First-principles data

## AlMoCo4 in F-43m
LDA (VWN) results
net moment per formula unit: 0.00 μB

## Y4Cu5Ge3 in P-6m2
DFT-r2SCAN results
net magnetic moment: 0.00 μB per formula unit

## Zn5Te4Se in I-4
r²SCAN+rVV10 results
magnetic moment: 0.00 μB/formula unit

## Ru2CoPt4Cu in P4/mmm
HISS results
remark: another spin order may be lower
magnetic moment: 9.56 μB/formula unit

## Mo2Mn in I4/mmm
LDA (VWN) results
remark: not the ground state
net moment: 1.26 μB per formula unit

## Mn3GeC in I4/mcm
BEEF-vdW results
total magnetic moment: 4.44 μB per formula unit

## Ta2MnPt9 in P4/mmm
rSCAN results
remark: other calculations of this phase find no net moment
magnetic moment: 4.96 μB/formula unit

## UAs2 in P4/nmm
LAK results
remark: in its own antiferromagnetic order
magnetic moment: 0.00 μB per formula unit